{"compound": "tetragonal Fe2IrBe", "space_group": "P4/nmm", "method": "r²SCAN", "net moment per formula unit [μB]": 5.7}
{"compound": "triclinic Cu7Al2O10", "space_group": "P-1", "method": "r2SCAN+U+rVV10", "remark": "the magnetic order is undecided", "net magnetic moment [μB per formula unit]": 1.00}
{"compound": "monoclinic CsCaMgCl5", "space_group": "C2/c", "method": "r2SCAN+rVV10", "total spin moment per formula unit [μB]": 0.00}
{"compound": "monoclinic SnSi2O5", "space_group": "P21/c", "method": "r²SCAN", "magnetic moment [μB/formula unit]": 0.00}
{"compound": "MnGa4", "space_group": "Im-3m", "method": "r²SCAN", "net magnetic moment [μB/formula unit]": 0.00}
{"compound": "Ti2FeOs", "space_group": "Fm-3m", "method": "r²SCAN", "total spin moment [μB per formula unit]": 0.00}
{"compound": "tetragonal SrMg3SnN4", "space_group": "P42/m", "method": "r2SCANh", "total magnetic moment per formula unit [μB]": 0.00}
{"compound": "Cs5Li6Sc36In27Te74", "space_group": "R3", "method": "r2SCAN+rVV10", "net magnetic moment [μB/formula unit]": 0.00}
{"compound": "NiFe", "space_group": "C2/m", "method": "GGA-PBEsol", "net magnetic moment [μB per formula unit]": 3.25}
{"compound": "tetragonal Pb2InBr3Cl2", "space_group": "I4cm", "method": "r2SCAN+rVV10", "net magnetic moment [μB/formula unit]": 0.00}
{"compound": "monoclinic LuWO4", "space_group": "P2/c", "method": "r2SCAN+U", "magnetic moment per formula unit [μB]": 0.00}
{"compound": "Tb12CuAl3", "space_group": "Im-3m", "method": "r²SCAN", "remark": "4f moments left out; the magnetic order is undecided", "magnetic moment per formula unit [μB]": 2.27}
{"compound": "orthorhombic BaMg4Ge2", "space_group": "Cmmm", "method": "GGA-PBEsol", "net magnetic moment [μB per formula unit]": 0.00}
{"compound": "löllingite (iron diarsenide)", "method": "GGA-PBE", "magnetic moment per formula unit [μB]": 0.00}
{"compound": "cubic LiY2Ga", "space_group": "Fm-3m", "method": "GGA-PBEsol", "net magnetic moment per formula unit [μB]": 0.00}
{"compound": "tetragonal IrPd2Pt9", "space_group": "P4/mmm", "method": "r²SCAN", "total magnetic moment [μB per formula unit]": 0.00}
{"compound": "V4Te7Se", "space_group": "P3m1", "method": "HSE06+D3(BJ)", "remark": "another spin order may be lower", "net moment [μB/formula unit]": 5.50}
{"compound": "C15 LaPt2", "space_group": "Fd-3m", "method": "SCAN", "magnetic moment [μB/formula unit]": 0.00}
{"compound": "hexagonal CaLa2Ru2", "space_group": "P-6m2", "method": "GGA-PBE", "net moment [μB per formula unit]": 0.82}
{"compound": "CaLaMgPN4", "space_group": "I-4", "method": "r²SCAN", "magnetic moment [μB/formula unit]": 0.00}
{"compound": "orthorhombic Co3Ag", "space_group": "Pmmn", "method": "LDA (VWN)", "remark": "another spin order may be lower", "total spin moment per formula unit [μB]": 4.98}
{"compound": "orthorhombic SrReO4", "space_group": "Cmcm", "method": "HSE", "magnetic moment per formula unit [μB]": 0.17}
{"compound": "cubic OsIrB", "space_group": "P213", "method": "GGA-PBE", "net moment per formula unit [μB]": 0.00}
{"compound": "monoclinic Cs2Sb3As3Te", "space_group": "P21/c", "method": "r2SCAN+rVV10", "magnetic moment [μB/formula unit]": 0.00}